| Compound | Symmetry | Functional | Energy separation from the first inflection point to the first maximum [eV] |
|---|---|---|---|
| triclinic Li2Mn3P9O28 | P-1 | r2SCAN | 0.7 |